When Er3PrNa4S8 (space group No. 166) is calculated with r2SCAN meta-GGA, the formation energy relative to the convex hull is 10 meV/atom and the ρ is 4.50 g/cm3.

We ran r2SCAN meta-GGA on GaV8 (space group No. 69) and found that its nearest-neighbour spacing d(V–V) is 2.50 Å and its dNN(V–Ga) is 2.64 Å.

We ran r2SCAN meta-GGA on ZnIr2Ge (space group No. 123) and found that its Vzz at the Zn nucleus is 1.44 ×10²¹ V/m², its asymmetry parameter of the electric field gradient at Zn is 0.00, its Zn quadrupolar coupling constant CQ (absolute value) is 4.25 MHz, its highest pure quadrupole resonance frequency of zinc is 1.27 MHz, its Vzz at the Ge nucleus is -1.40 ×10²¹ V/m² and its asymmetry parameter of the electric field gradient at Ge is 0.00.

When Al incorporated on the Zn sublattice in ZnYPO (space group No. 166) is calculated with r²SCAN with HSE06 band edges, the ZPL (h⁺ capture at q = 0) is 1.81 eV, the relaxation energy E_rel (hole capture, initial charge 0) is 0.57 eV, the avg. phonon energy (h⁺ capture at q = 0) is 50 meV, the lower limit on the Huang–Rhys factor for hole capture by a center of charge 0 is 11.5, the classical barrier for nonradiative hole capture in charge state 0 is 0.67 eV and the PL peak position for radiative hole capture by the 0 charge state is 1.24 eV.